| formula | space group | system | theory | remark | result |
|---|---|---|---|---|---|
| Ti6AlSnC2 | Fm-3m, cubic | - | DFT (r2SCAN) | - | DOS within ~0.2 eV of EF 0.682 states/eV per atom |
| Rb2AcNpTe4 | P2/m, monoclinic | - | hybrid DFT (HSE06) | - | computed band gap 2.0 eV |
| CuPt-ordered Ga0.5Al0.5As | - | - | r2SCAN shifted to the HSE06 gap | - | refractive index at 589 nm (E ⊥ c) 3.42; nc(589 nm) 3.39 |
| MgNbFe2 | Fm-3m, cubic | - | HISS | doubtful: the cell is unstable against strain in DFT | elastic tensor component C11 98.53 GPa; elastic tensor component C12 161.7 GPa; elastic tensor component C44 -49.71 GPa |
| Zr3WN6 | Cmc21, orthorhombic | - | optB86b-vdW | - | computed minimum direct band gap 1.915 eV |
| Zr4Mn2In5 | P2/m, monoclinic | - | DFT (r2SCAN) | - | second-order elastic constant C46 4.5 GPa |
| ZnIn2Ga | R3m, rhombohedral | - | DFT (r2SCAN) | - | density of electronic states at εF 0.36 per eV per atom |
| Fe4RhIr3 | Pmmm, orthorhombic | - | DFT (r2SCAN) | - | second-order elastic constant C44 46.7 GPa; second-order elastic constant C55 161 GPa; second-order elastic constant C66 161 GPa |
| Pt2Cu | Pnma | - | DFT (r2SCAN) | - | interband ε2 averaged over 800–2500 nm 72 |
| Li2MgCdHfO5 | P1 | - | DFT (r2SCAN) | - | ΔEf -2.6 eV per atom |
| Sr2CuGaO3S | P4/nmm, tetragonal | electrons | HSE06+SOC | - | max. power factor/τ (T = 300 K) 2.3 ×10¹⁰ W/(m K² s); max. power factor/τ (T = 600 K) 5.9 ×10¹⁰ W/(m K² s); max. power factor/τ (T = 900 K) 9.7 ×10¹⁰ W/(m K² s) |
| Y2PdAu3Ge4 | P-4m2, tetragonal | - | DFT (r2SCAN) | - | unscreened plasma energy of the conduction electrons 3.94 eV; minimum principal-axis bare plasma energy ħω_p,min 3.05 eV; lowest volume plasmon energy Ep 14.27 eV; quasi-static Q_LSPR (−ε1/ε2) at 633 nm 0.14; opaque-surface solar absorptance α_sol 41 %; visible light transmittance of a 10 nm film 25 % |
| YPtCuGa2 | P4/nmm | - | DFT (r2SCAN) | - | bandgap calculated with spin–orbit coupling (SOC) 0.00 eV |
| La6AlGe2 | Immm, orthorhombic | - | DFT (r2SCAN) | - | dNN(Ge–Ge) 2.49 Å; closest La–Ge contact distance 3.08 Å; closest La–Al contact distance 3.28 Å |
| Ag2TeCl6 | R-3, rhombohedral | - | r2SCAN shifted to the HSE06 gap+SOC | - | optical absorption edge at 1 μm⁻¹ (direct transitions only) 3.25 eV; computed absorption onset relative to the band gap 0.11 eV; optical absorption edge at 10 μm⁻¹ (direct transitions only) 3.28 eV; linear absorption coefficient (direct transitions, 589 nm) 0.00 per μm; ideal solar conversion efficiency of a 0.5 micron thick PV cell without phonon-assisted absorption 2.4 % |
| Ba3BAsS7 | Pnma, orthorhombic | at a temperature of 300 K | r2SCAN+rVV10 | - | a-axis lattice thermal conductivity 0.48 W/m·K; lattice contribution to the b-axis thermal conductivity 0.64 W/m·K; κL,c 0.49 W/m·K |
| InGaTe | P3m1 | -2% uniaxial strain along [0001] | HISS+SOC | - | atomic volume 28 Å^3/atom |
| alpha-Al2O3 | R-3c, rhombohedral | pair made of an O vacancy defect and Hf replacing Al | hybrid DFT (HSE06) | another spin is within 0.1 eV | net spin magnetic moment ms at defect charge -1 2 μ_B |
| NiO2 | P63/mmc, hexagonal | - | r2SCAN+U+rVV10 | - | Bader partial charge averaged over Ni sites 1.54 e; Bader partial charge averaged over O sites -0.77 e |
| Ba2TaN3 | Cmce, orthorhombic | - | DFT (r2SCAN) | - | ΔEf -1.3 eV per atom |
| NdCu2Al | P63/mmc, hexagonal | - | derived from the filling of voids (a learned potential's choice of filling) | - | Li insertion capacity 88 mAh/g |
| Cu3VSe3S | R3m | (02-21) surface | DFT (r2SCAN) | may be polar | surface energy γ 0.6 J m-2 |
| La3Co2Ga3 | C2/m, monoclinic | - | DFT (r2SCAN) | - | electric field gradient Vzz at Co 10.1 ×10²¹ V/m²; quadrupole asymmetry parameter for cobalt 0.25; Co quadrupolar coupling constant CQ (absolute value) 102 MHz; max. NQR freq. (Co) 21.8 MHz |
| NaYRuH6 | F-43m | Hf on Y's site, in the growth that favours it most | r2SCAN with HSE06 band edges | - | defect formation enthalpy with the Fermi energy at midgap 1.78 eV |